First-principles data

crystal  symmetry  system  method  remark  result
K2BaMgI6  Cmc21  -  diffusion Monte Carlo on cohesion (with LDA's fixed nodes)  -  DMC atomization energy per atom 3.02 eV atom⁻¹
Fe2Se3S  Pm, no. 6  -  DFT-r2SCAN  -  index of refraction for b-polarized light 3.930; refractive index n for polarisation along θ = 14° from z, φ = 0° from x 4.225; refractive index n for polarisation along θ = 76° from z, φ = 180° from x 4.481
β-Si3N4  P63/m  P on Si's site next to Ti on Si's site  DFT-r2SCAN  some electrons of P_Si–Ti_Si(-3) may be the host's own  Eb (P_Si^2- + Ti_Si^- -> (P_Si–Ti_Si)^3-, positive = bound) 0.18 eV
InAs1−xPx (x = 0.875)/InAs1−xPx (x = 0.625) interface on a (001) InP substrate  -  -  HSE06 + spin-orbit coupling  -  conduction band offset Ec(InAs0.375P0.625) − Ec(InAs0.125P0.875) -0.116 eV; valence band offset Ev(InAs0.125P0.875) − Ev(InAs0.375P0.625) -0.163 eV; computed bandgap of InAs0.125P0.875 1.234 eV; computed bandgap of InAs0.375P0.625 0.956 eV
Ca2CuO3  Immm, no. 71  -  DFT-r2SCAN  -  incompressibility 125 GPa
YCoRhGe2  I-4m2, no. 119  -  DFT-r2SCAN  -  worst-axis ρ0λ 19.0 ×10⁻¹⁶ Ω m²
Ag2Se  Pnma  -  DFT-r2SCAN  -  average self-force constant of Ag 47 N/m; average self-force constant of Se 67 N/m
Gd2BiO2(001) [I4/mmm] grown on LiF(100) [Fm-3m]  -  -  r2SCAN+rVV10  -  shortest interatomic distance across the interface 3.39 Å; interfacial dipole energy 0.233 eV
Pd5Te2  C2/m, no. 12  (010) surface plane  DFT-r2SCAN  -  work function φ 4.78 eV
SrCrSeO6  C2, no. 5  -  r2SCAN shifted to the HSE06 gap  -  refractive index at 589 nm at 16° to the c axis 1.90; refractive index at 589 nm in a direction 16° from the b axis 2.08; n (λ = 589 nm, E at 24° to a) 2.15
MnPd2Ga  I4/mmm  -  MACE-MPA-0 (machine-learned potential)  -  minimum optical phonon frequency ω_min at the Γ point (imaginary modes negative) 102.2 cm-1
Hf3ZrS8  R-3m, no. 166  -  HSE06 + spin-orbit coupling  -  intrinsic Seebeck coefficient at 900 K with DOS scattering -468 uV/K
H8TiN2F6  P-3m1  -  DFT-r2SCAN  doubtful  orientationally averaged effective hole mass (harmonic average) 5.439 m_0
CoRh6Ag  P4/mmm, no. 123  -  DFT-PBEsol  not the ground state  mean density of states in a window of roughly ±0.4 eV centred on EF 1.481 states/eV per atom; Hill-averaged shear modulus GH 116.4 GPa; Young's modulus (Voigt–Reuss–Hill average) 302.2 GPa; highest Γ-point phonon frequency of the simulation cell 250.2 cm-1; largest single-site spin moment (m_max) 1.779 μ_B; Poisson's ratio (Hill) 0.298
CaWN2  R3m, no. 160  -  DFT-HSE06  -  computed direct band gap 1.90 eV
Ni3Cu2  R-3m, no. 166  -  DFT-r2SCAN  -  ε2^inter(0.5 eV) 64; ε2^inter(0.75 eV) 41; ε2^inter(1 eV) 30; ε2^inter(1.25 eV) 27; ε2^inter(1.5 eV) 23; ε2^inter(2 eV) 18
pectolite (NaCa2Si3O8(OH))  -  -  DFT-r2SCAN  -  B/G 1.85; vl 7.43 km/s; S-wave velocity VS 4.16 km/s; average acoustic velocity 4.63 km/s; characteristic Debye temperature Θ 603 K; amorphous limit of the lattice thermal conductivity 1.7 W m⁻¹ K⁻¹
Am2Pd3AuSi4  P-4m2, no. 115  -  DFT-r2SCAN  -  worst-axis ρ0λ 20.7 ×10⁻¹⁶ Ω m²
Sc2ZrPt2  P4/mbm, no. 127  -  DFT-r2SCAN  -  position of the reflectivity dip 400 nm; reflectivity at the dip 39 %
Y3PdPt  P-1, no. 2  -  DFT-r2SCAN  -  DOS at the Fermi level 0.85 per eV per atom
Sr3Y3ScS8  R-3m, no. 166  -  DFT-r2SCAN  -  optical reflectivity R at 450 nm 13 %; optical reflectivity R at 550 nm 10 %; optical reflectivity R at 633 nm 6 %; optical reflectivity R at 650 nm 6 %
CaZrPb2O6  F-43m, no. 216  -  DFT-r2SCAN  -  median photon energy of the optical transitions 6.604 eV
NdNi2In  Pmma, no. 51  (101) surface plane, top layer Nd, then Ni and, on the other side, top layer Ni, then In  DFT-r2SCAN  -  mean surface excess energy per unit area 1.30 J/m^2; tensile surface stress averaged over both faces and all in-plane directions 1.4 N/m
NaAlSi2O6 jadeite  -  -  DFT-r2SCAN  -  total magnetic moment per atom 0.00 μB per atom